Fe3Co4Si (space group P4/mbm) / DFT (r2SCAN) / unit cell volume 359.4 Å³ / number of formula units Z 4 / volume per atom 11.23 Å³
FeIrLaSn2 (space group I-4m2) / DFT (r2SCAN) (remark: not the ground state) / unit cell volume (Z = 2) 224.0 Å³
Cl6MoTl2 (space group I4/mmm) / r2SCAN+U+rVV10 / unit cell volume 468.4 Å³ / number of atoms in the cell 18
Al4Ni (space group I4/mmm) / MS1 / unit cell volume (10 atoms) 145.6 Å³
Cd3Be3S5Te (space group P3m1) / DFT (r2SCAN) / unit cell volume 251.8 Å³ / number of formula units Z 1 / volume per atom 20.98 Å³
MoWC2 (space group R-3m) / DFT (PBEsol) / unit cell volume (hexagonal axes, 12 atoms) 122.8 Å³
PbNi3O6 (space group C2/m) / DFT (r2SCAN) / unit cell volume (Z = 2) 245.2 Å³
Mg4SbTl (space group R-3m) / PET-OMAD-S (machine-learned potential) / unit cell volume (hexagonal axes, Z = 3) 462.1 Å³
NbO8Ti3 (space group P2/m) / DFT (r2SCAN) / unit cell volume 129.6 Å³ / number of formula units Z 1 / volume per atom 10.80 Å³
CuAu-ordered GaInSb2 / SevenNet-l3i5 (machine-learned potential) / unit cell volume 132.4 Å³ / number of formula units Z 1
Cl4Cs2I2Pd (space group I4/mmm) / r2SCAN+rVV10 / unit cell volume 576.0 Å³ / number of atoms in the cell 18 / volume per atom 32.00 Å³
HfSi2 (space group P6/mmm) / DFT-LDA / unit cell volume 47.06 Å³ / number of formula units Z 1
CrB-type NiPr / DFT (r2SCAN) / unit cell volume 178.2 Å³ / number of formula units Z 4 / volume per atom 22.27 Å³
MgNScY2 (space group P4/mmm) / AM05 / unit cell volume 105.0 Å³ / number of formula units Z 1
CdCl3Rb (space group P63/mmc) / DFT (r2SCAN) / unit cell volume 291.6 Å³ / number of atoms in the cell 10
HfN6Nb3Ta2 (space group P-6m2) / DFT (r2SCAN) / unit cell volume 129.3 Å³ / number of formula units Z 1